First-principles data

Ti2CN in P3m1 | N12 | average volume per atom: 9.4 A^3/atom
Rb$_2$TlSbO$_4$ in I$\bar{4}$, #82 | r2SCAN | average volume per atom: 22.4 A^3/atom